Computed values

Task: estimate the r2SCAN+rVV10 result for BaAg2Te2 (space group I4/mmm).
Answer: silver 4d occupation number per atom 9.9, barycentre of the filled part of the Ag 4d band referenced to the valence band edge Ev -4.04 eV, barium 5p occupation number per atom 6.0, barycentre of the filled part of the Ba 5p band referenced to the valence band edge Ev -13.70 eV, tellurium 5s occupation number per atom 1.8 and barycentre of the filled part of the Te 5s band referenced to the valence band edge Ev -10.93 eV

Q: What does r²SCAN give for Zr4Pd2N (space group Fd-3m)?
A: The zirconium 4d occupation number per atom is 2.9, the barycentre of the filled part of the Zr 4d band referenced to the Fermi energy is -2.32 eV, the palladium 4d occupation number per atom is 9.1, the barycentre of the filled part of the Pd 4d band referenced to the Fermi energy is -3.92 eV, the nitrogen 2p occupation number per atom is 4.1 and the barycentre of the filled part of the N 2p band referenced to the Fermi energy is -4.62 eV.

Task: estimate the r²SCAN result for Sc4RhAu3 (space group Pmmm).
Answer: scandium 3d occupation number per atom 1.8, barycentre of the filled part of the Sc 3d band referenced to the Fermi energy -2.53 eV, rhodium 4d occupation number per atom 8.5, barycentre of the filled part of the Rh 4d band referenced to the Fermi energy -2.66 eV, gold 5d occupation number per atom 9.6 and barycentre of the filled part of the Au 5d band referenced to the Fermi energy -5.32 eV

Q: What does r²SCAN give for La3Ga2Al9 (space group Immm)?
A: The gallium 4p occupation number per atom is 2.1, the barycentre of the filled part of the Ga 4p band referenced to the Fermi energy is -3.57 eV, the aluminum 3p occupation number per atom is 2.0 and the barycentre of the filled part of the Al 3p band referenced to the Fermi energy is -3.24 eV.

Q: What does r²SCAN give for MgTa2Pd9 (space group I4/mmm)?
A: The tantalum 5d occupation number per atom is 3.6, the barycentre of the filled part of the Ta 5d band referenced to the Fermi energy is -3.36 eV, the palladium 4d occupation number per atom is 9.3 and the barycentre of the filled part of the Pd 4d band referenced to the Fermi energy is -3.26 eV.

Task: estimate the r²SCAN result for SrPd2Pt (space group R-3m).
Answer: palladium 4d occupation number per atom 9.4, barycentre of the filled part of the Pd 4d band referenced to the Fermi energy -2.68 eV, platinum 5d occupation number per atom 9.2 and barycentre of the filled part of the Pt 5d band referenced to the Fermi energy -2.59 eV

Task: estimate the r²SCAN result for NpIr3B2 (space group P6/mmm).
Answer: neptunium 6d occupation number per atom 2.4, barycentre of the filled part of the Np 6d band referenced to the Fermi energy -3.54 eV, neptunium 5f occupation number per atom 4.1, barycentre of the filled part of the Np 5f band referenced to the Fermi energy -0.98 eV, iridium 5d occupation number per atom 7.8 and barycentre of the filled part of the Ir 5d band referenced to the Fermi energy -3.97 eV

Q: What does r²SCAN give for La2RhPt3Ge4 (space group P-4m2)?
A: The lanthanum 5d occupation number per atom is 2.1, the barycentre of the filled part of the La 5d band referenced to the Fermi energy is -2.87 eV, the lanthanum 4f occupation number per atom is 0.2, the barycentre of the filled part of the La 4f band referenced to the Fermi energy is -2.22 eV, the rhodium 4d occupation number per atom is 8.4 and the barycentre of the filled part of the Rh 4d band referenced to the Fermi energy is -2.72 eV.

Task: estimate the r²SCAN result for Au5In2Ge (space group P1).
Answer: gold 5d occupation number per atom 9.7, barycentre of the filled part of the Au 5d band referenced to the Fermi energy -4.68 eV, indium 5s occupation number per atom 1.4, barycentre of the filled part of the In 5s band referenced to the Fermi energy -5.31 eV, indium 5p occupation number per atom 2.0 and barycentre of the filled part of the In 5p band referenced to the Fermi energy -3.96 eV

Q: What does r2SCAN+rVV10 give for C17H12BrNO (space group P-1)?
A: The carbon 2p occupation number per atom is 2.8, the barycentre of the filled part of the C 2p band referenced to the valence band edge Ev is -4.90 eV, the hydrogen 1s occupation number per atom is 0.7, the barycentre of the filled part of the H 1s band referenced to the valence band edge Ev is -6.05 eV, the oxygen 2p occupation number per atom is 4.7 and the barycentre of the filled part of the O 2p band referenced to the valence band edge Ev is -3.29 eV.

Q: What does r²SCAN give for Pd5Sb2Se2 (space group C2/m)?
A: The palladium 4d occupation number per atom is 9.2, the barycentre of the filled part of the Pd 4d band referenced to the Fermi energy is -3.26 eV, the antimony 5s occupation number per atom is 1.7, the barycentre of the filled part of the Sb 5s band referenced to the Fermi energy is -9.79 eV, the antimony 5p occupation number per atom is 3.1 and the barycentre of the filled part of the Sb 5p band referenced to the Fermi energy is -4.11 eV.

Q: What does r²SCAN give for HfTi5Sn3 (space group P63/mcm)?
A: The tin 5p occupation number per atom is 3.2 and the barycentre of the filled part of the Sn 5p band referenced to the Fermi energy is -3.17 eV.